formula & symmetry & theory & result \\
\hline
BaO$_6$SnZr$_2$ & No. 25 & PBE & volume of the unit cell (Z = 1) 150.9 Å³ \\
Br$_6$LiMnRu & No. 149 & r2SCAN+U+rVV10 & volume of the unit cell 234.3 Å³; number of atoms in the cell 9; volume per atom 26.03 Å³ \\
carbon dioxide & No. 64 & r2SCAN+rVV10 & volume of the unit cell 161.8 Å³; number of atoms in the cell 12 \\
Br$_7$SeTa$_3$ & No. 156 & r2SCAN+rVV10 & volume of the unit cell (Z = 1) 282.3 Å³ \\
Mg4IrPdIn2 & P-6m2 & optB88-vdW & volume of the unit cell 160.5 Å³; number of formula units Z 1; volume per atom 20.06 Å³ \\
Hf2TiCN & R3m & r2SCAN & volume of the unit cell (hexagonal axes, Z = 3) 202.8 Å³ \\
Au$_6$Cu$_5$Zn & No. 10 & r2SCAN & volume of the unit cell 176.4 Å³; number of formula units Z 1 \\
CaLaPt & No. 123 & r2SCAN & volume of the unit cell 99.87 Å³; number of formula units Z 1 \\
Hf2NP & R-3m & PET-OMat-S (machine-learned potential) & volume of the unit cell (hexagonal axes, Z = 3) 176.2 Å³; volume per atom 14.69 Å³ \\
LiNiSb & F-43m & r2SCAN & volume of the unit cell (Z = 4) 201.8 Å³; volume per atom 16.82 Å³ \\
ordered Si$_{0.25}$Ge$_{0.75}$O$_2$ & No. 5 & PBEsol & volume of the unit cell 353.7 Å³; number of atoms in the cell 24 \\
antiperovskite Sc3InC & Pm-3m & RPBE & volume of the unit cell 97.25 Å³; number of atoms in the cell 5 \\
NaO$_3$Os & No. 62 & MS2 & volume of the unit cell (20 atoms) 215.2 Å³; volume per atom 10.76 Å³ \\
EuMgSb & No. 139 & r2SCAN & volume of the unit cell 333.6 Å³; number of formula units Z 4 \\
CrN$_2$W & No. 187 & MACE-MPA-0 (machine-learned potential) & volume of the unit cell (4 atoms) 37.37 Å³; volume per atom 9.342 Å³ \\
In$_2$SSe & No. 156 & MACE-MPA-0+D3(BJ) (machine-learned potential) & volume of the unit cell 229.4 Å³; number of formula units Z 2 \\
2H-tungsten ditelluride & - & r2SCAN+rVV10 & volume of the unit cell (6 atoms) 155.1 Å³; volume per atom 25.84 Å³ \\
plutonium monosilicide & No. 62 & PBEsol & volume of the unit cell 167.4 Å³; number of formula units Z 4 \\
HfS$_8$Zr$_3$ & No. 121 & PET-MAD-S 1.6 (machine-learned potential) & volume of the unit cell 505.8 Å³; number of formula units Z 2 \\
NiCoIrAl3 & P4mm & PBE & volume of the unit cell 75.51 Å³; number of atoms in the cell 6 \\
Au$_2$NiPdSn$_8$ & No. 139 & HSEsol & volume of the unit cell 540.8 Å³; number of formula units Z 2; volume per atom 22.53 Å³ \\
Mg5Zr2Sb4 & P-4m2 & PBEsol & volume of the unit cell 265.6 Å³; number of formula units Z 1 \\
NbSn$_2$Te$_6$ & No. 6 & r2SCAN+rVV10 & volume of the unit cell (Z = 8) 2208 Å³ \\
HfMo$_3$Se$_2$Te$_6$ & No. 156 & rev-vdW-DF2 & volume of the unit cell (12 atoms) 300.9 Å³; volume per atom 25.08 Å³ \\